Task: estimate the r2SCAN meta-GGA result for Sr₃Zn₂Si₃ in Cmcm.
Answer: avg. Im ε_inter for λ from 800 to 2500 nm 15

Q: What does r2SCAN meta-GGA give for Pd2Au2In in C2/m?
A: The avg. Im ε_inter for λ from 800 to 2500 nm is 11.

Task: estimate the r2SCAN meta-GGA result for LaNiP in P6₃/mmc.
Answer: avg. Im ε_inter for λ from 800 to 2500 nm 16

Task: estimate the r2SCAN meta-GGA result for MoNi6Cu in P4/mmm.
Answer: avg. Im ε_inter for λ from 800 to 2500 nm 77

Task: estimate the r2SCAN meta-GGA result for TaNb₄Sn in C2/m.
Answer: avg. Im ε_inter for λ from 800 to 2500 nm 48

Q: What does r2SCAN+rVV10 give for Y₆InTe₅ in C2/m?
A: The avg. Im ε_inter for λ from 800 to 2500 nm is 6.4.

Task: estimate the r2SCAN meta-GGA result for Mn₂FeAl₃ in P4/mmm.
Answer: avg. Im ε_inter for λ from 800 to 2500 nm 37

Task: estimate the r2SCAN meta-GGA result for Ag4AuSn in Amm2.
Answer: avg. Im ε_inter for λ from 800 to 2500 nm 57

Task: estimate the r2SCAN meta-GGA result for LuNiGe₃ in Cmmm.
Answer: avg. Im ε_inter for λ from 800 to 2500 nm 26

Task: estimate the r2SCAN meta-GGA result for Ti₃Mn₂Co in P4/mmm.
Answer: avg. Im ε_inter for λ from 800 to 2500 nm 32

Q: What does r2SCAN meta-GGA give for Pt₅Cu₆Zn in Immm?
A: The avg. Im ε_inter for λ from 800 to 2500 nm is 38.

Task: estimate the r2SCAN meta-GGA result for LuRhSn in P-62m.
Answer: avg. Im ε_inter for λ from 800 to 2500 nm 23